Task: estimate the PET-MAD-S 1.6 (machine-learned potential) result for Pb5SSe2Te2 in R3m.
Answer: cell volume V (hexagonal axes) 933.6 Å³ and number of formula units Z 3

Q: What does SCAN+rVV10 give for YCuSn in P6_3mc?
A: The cell volume V is 125.6 Å³ and the number of atoms in the cell is 6.

Task: estimate the r2SCAN meta-GGA result for CaMnPa2O8 in Cmmm.
Answer: cell volume V 324.0 Å³ and number of formula units Z 2

Q: What does r2SCAN meta-GGA give for TiFeRuAl in P4/nmm?
A: The cell volume V is 108.1 Å³ and the number of atoms in the cell is 8.

Task: estimate the PET-OMAD-S (machine-learned potential) result for TiCu4 in I4/m.
Answer: cell volume V 121.4 Å³ and number of atoms in the cell 10

Task: estimate the HSE06 hybrid DFT result for CdZnO2 in Pna21.
Answer: cell volume V 223.0 Å³ and number of atoms in the cell 16

Q: What does r2SCAN+rVV10 give for PbPoO3 in Pna21?
A: The cell volume V (Z = 4) is 330.8 Å³.

Q: What does r2SCAN meta-GGA give for Al3C2N in P3m1?
A: The cell volume V is 261.4 Å³ and the number of atoms in the cell is 24.